DFT results

With DFT (r2SCAN), we obtain for monoclinic Ag$_5$Pd$_4$ (space group C2/m) a volume of the unit cell of 291.3 Å³ and a number of atoms in the cell of 18.
With DFT-PBEsol, we obtain for trigonal ordered Ga$_{0.5}$Al$_{0.5}$N (space group P3m1) a unit cell volume (12 atoms) of 131.1 Å³ and a volume per atom of 10.92 Å³.
With DFT (LDA), we obtain for orthorhombic K$_2$S$_3$ (potassium trisulfide) (space group Pnma) a cell volume of 487.1 Å³, a number of atoms in the cell of 20 and a volume per atom of 24.35 Å³.
With DFT-PBEsol, we obtain for monoclinic ordered HfSn$_{0.5}$Ge$_{0.5}$O$_4$ (space group Cm) a cell volume (24 atoms) of 323.6 Å³.
Calculations on In4TeS3 (space group Pm) with DFT-PBE yield a unit cell volume of 229.2 Å³, a number of formula units Z of 1 and a volume per atom of 28.65 Å³.
With DFT (r2SCAN), we obtain for orthorhombic Ag$_5$Pd$_6$Mn (space group Cmmm) a conventional cell volume of 379.9 Å³ and a number of atoms in the cell of 24.
Calculations on Na (space group Fm-3m) with DFT (r2SCAN) yield a unit cell volume (4 atoms) of 150.9 Å³.
With vdW-DF-C09, we obtain for tetragonal CuTi$_2$Zr (space group P4/mmm) a conventional cell volume of 66.36 Å³, a number of atoms in the cell of 4 and a volume per atom of 16.59 Å³.
Calculations on Zr2TaAu (space group Ama2) with PET-MAD-S 1.6 (machine-learned potential) yield a unit cell volume of 315.3 Å³ and a number of atoms in the cell of 16.
Calculations on triclinic Mo$_5$AlMg$_3$NaO$_{20}$ (space group P$\bar{1}$) with DFT (r2SCAN) yield a volume of the conventional unit cell of 817.8 Å³, a number of atoms in the cell of 60 and a volume per atom of 13.63 Å³.
Calculations on hexagonal InTaS$_2$ (space group P$\bar{6}$m2) with PET-OMat-S (machine-learned potential) yield a conventional cell volume (4 atoms) of 85.79 Å³ and a volume per atom of 21.45 Å³.
With SevenNet-l3i5 (machine-learned potential), we obtain for rhombohedral Rh$_3$Ge$_2$Se$_2$ (space group R$\bar{3}$m) a unit cell volume (hexagonal axes, Z = 3) of 357.1 Å³ and a volume per atom of 17.00 Å³.
Calculations on Pt2S3Te (space group C2/m) with r²SCAN+D3(BJ) yield a volume of the conventional unit cell of 509.5 Å³ and a number of formula units Z of 4.
With DFT (r2SCAN), we obtain for orthorhombic AuCuCs$_2$F$_8$ (space group Immm) a unit-cell volume (Z = 2) of 429.6 Å³.
With SevenNet-l3i5 (machine-learned potential), we obtain for Li2AgSbBr6 (space group Fm-3m) a unit cell volume of 1393 Å³, a number of atoms in the cell of 40 and a volume per atom of 34.82 Å³.
Calculations on tetragonal BeLiP (space group P4/nmm) with DFT (r2SCAN) yield a unit cell volume (6 atoms) of 78.18 Å³.
With DFT-PBE, we obtain for tetragonal perovskite barium titanium oxide a unit-cell volume (Z = 1) of 67.14 Å³.
Calculations on orthorhombic HoO$_4$N (space group Aem2) with rev-vdW-DF2 yield a unit cell volume of 295.7 Å³ and a number of atoms in the cell of 24.
With SCAN, we obtain for cubic GaO (gallium monoxide) (space group F$\bar{4}$3m) a volume of the conventional unit cell (8 atoms) of 109.4 Å³.
Calculations on rhombohedral CaSb$_2$S$_4$ (space group R$\bar{3}$m) with r²SCAN+D3(BJ) yield a conventional cell volume (hexagonal axes) of 504.1 Å³ and a number of formula units Z of 3.
Calculations on triclinic PtC$_8$H$_{12}$S$_4$ (space group P$\bar{1}$) with r²SCAN+rVV10 yield a unit cell volume of 278.8 Å³ and a number of formula units Z of 1.
Calculations on hexagonal Pd$_3$V (space group P6$_3$/mmc) with hybrid DFT (HSE06) yield a unit cell volume of 119.8 Å³ and a number of atoms in the cell of 8.
Calculations on monoclinic Mo$_2$V$_2$C$_3$ (space group C2/m) with DFT (r2SCAN) yield a unit cell volume of 148.0 Å³, a number of atoms in the cell of 14 and a volume per atom of 10.57 Å³.
Calculations on rhombohedral SnAuAg (space group R$\bar{3}$m) with DFT (r2SCAN) yield a unit-cell volume (hexagonal axes) of 391.3 Å³ and a number of formula units Z of 6.
Calculations on monoclinic Nb$_2$Ta$_8$Ge$_5$ (space group C2/m) with SevenNet-0 (machine-learned potential) yield a unit-cell volume of 540.3 Å³, a number of formula units Z of 2 and a volume per atom of 18.01 Å³.
With DFT-PBE, we obtain for zinc-blende tin carbide a unit cell volume of 131.8 Å³ and a number of atoms in the cell of 8.
With DFT (r2SCAN), we obtain for rhombohedral AlMg$_{16}$Sr$_2$ (space group R3m) a unit cell volume (hexagonal axes, Z = 3) of 1440 Å³.
With BEEF-vdW, we obtain for Ti4GaSi (space group I422) a unit cell volume (12 atoms) of 193.0 Å³.
Calculations on Ca2SnTe3 (space group P-3m1) with r²SCAN+rVV10 yield a unit-cell volume (Z = 1) of 193.2 Å³ and a volume per atom of 32.20 Å³.
Calculations on orthorhombic VTiO$_4$ (space group Imm2) with DFT-PBEsol yield a conventional cell volume of 131.0 Å³ and a number of formula units Z of 2.
Calculations on orthorhombic Ag$_3$RbO$_2$ (space group Cccm) with DFT (r2SCAN) yield a unit cell volume (Z = 4) of 559.7 Å³.
With MS0, we obtain for cubic ScRb$_2$CsF$_6$ (space group Fm$\bar{3}$m) a unit cell volume (40 atoms) of 881.7 Å³.